Task: estimate the r2SCAN+rVV10 result for Pb (001)/anti-rutile-type Ti₂N (101).
Answer: ideal work of separation (W_sep) 1.89 J/m^2, metal–substrate work of adhesion Wa (not exceeding 2σ_metal) 0.93 J/m^2, equilibrium wetting angle θeq 0 ° and interfacial distance 1.98 Å

Task: estimate the r2SCAN+rVV10 result for Pnma Ru2Si(001) on R-3 CaSnO3(10-14) (remark: this method failed a lab check: work of separation).
Answer: separation work 1.99 J/m^2